Task: estimate the r2SCAN with HSE06 band edges result for Cl on O's site in Ga(IO3)3 (P63) (site 6c at 0.05 0.22 0.89).
Answer: charge-state transition level (0/+) referenced to the VBM 2.86 eV, charge-state transition level (0/+) under the CBM 2.05 eV, charge-state transition level (-/0) referenced to the VBM 3.01 eV and charge-state transition level (-/0) under the CBM 1.89 eV

Task: estimate the HSE06 result for the Ag_Cd-V_Cd complex in zinc-blende cadmium telluride (No. 216) (remark: Ag_Cd–v_Cd can rearrange into a lower defect).
Answer: charge-state transition level (-/0) referenced to the VBM 0.18 eV, charge-state transition level (-/0) under the CBM 1.33 eV, charge-state transition level (2-/-) referenced to the VBM 0.99 eV and charge-state transition level (2-/-) under the CBM 0.53 eV

Q: What does HSE06 give for interstitial Cu in amorphous TiO2 (mean over sites) (remark: this method failed its lab check; a learned potential made the glass; the carrier often lies away from the defect)?
A: The charge-state transition level (0/+) referenced to the VBM is 3.49 eV, the charge-state transition level (0/+) under the CBM is 0.76 eV, the charge-state transition level (-/0) referenced to the VBM is 3.69 eV and the charge-state transition level (-/0) under the CBM is 0.56 eV.

Q: What does HSE06 give for Se vacancy in Hf2N2Se (P63/mmc) (remark: further charges may be stable)?
A: The charge-state transition level (+/2+) referenced to the VBM is 1.14 eV and the charge-state transition level (+/2+) under the CBM is 0.33 eV.

Task: estimate the r2SCAN result for the point defect Ce_Si in a-N57.14Si42.86 (arithmetic mean over sites) (remark: the same calculation in HSE06 failed its lab check in oxides; a learned potential made the glass).
Answer: charge-state transition level (0/+) referenced to the VBM 0.06 eV and charge-state transition level (-/0) referenced to the VBM 1.80 eV

Task: estimate the HSE06 result for the point defect Mg_Cu in CuInZrSe3 (No. 63).
Answer: charge-state transition level (0/+) referenced to the VBM 0.79 eV and charge-state transition level (0/+) under the CBM 0.00 eV

Q: What does r2SCAN give for Cr replacing In in glassy O0.5714In0.1429Ga0.1429Zn0.1429 (⟨…⟩ over sites) (remark: the same calculation in HSE06 failed its lab check; a learned potential made the glass)?
A: The charge-state transition level (2+/3+) referenced to the VBM is -0.20 eV, the charge-state transition level (+/2+) referenced to the VBM is 0.34 eV, the charge-state transition level (0/+) referenced to the VBM is 1.26 eV and the charge-state transition level (+/3+) referenced to the VBM is 0.07 eV.

Task: estimate the HSE06 result for the point defect N_O in pectolite (NaCa2Si3O8(OH)) (Wyckoff 2i, at 0.23 0.59 0.6 in direct coordinates).
Answer: charge-state transition level (-/0) referenced to the VBM 2.80 eV and charge-state transition level (-/0) under the CBM 3.96 eV

Q: What does HSE06 give for the point defect Ge_N in alpha-germanium(IV) nitride (on the 6c site with fractional coordinates (0.0, 0.68, 0.04)) (remark: further charges may be stable)?
A: The charge-state transition level (+/3+) referenced to the VBM is 1.62 eV, the charge-state transition level (+/3+) under the CBM is 2.17 eV, the charge-state transition level (-/+) referenced to the VBM is 2.01 eV and the charge-state transition level (-/+) under the CBM is 1.79 eV.

Q: What does r2SCAN+rVV10 with HSE06 band edges give for the point defect Ni_Cd in Ag2CdSiTeSe3 (No. 8)?
A: The charge-state transition level (-/0) referenced to the VBM is 0.81 eV and the charge-state transition level (-/0) under the CBM is 0.40 eV.

Task: estimate the HSE06 result for the point defect Li_Sr in SrBe2N2 (No. 140) (remark: further charges may be stable).
Answer: charge-state transition level (-/0) referenced to the VBM 0.39 eV and charge-state transition level (-/0) under the CBM 2.68 eV

Q: What does r2SCAN with HSE06 band edges give for the point defect Mn_Rh in ZnRh2Se4 (No. 227)?
A: The charge-state transition level (0/+) referenced to the VBM is 0.58 eV and the charge-state transition level (0/+) under the CBM is 0.75 eV.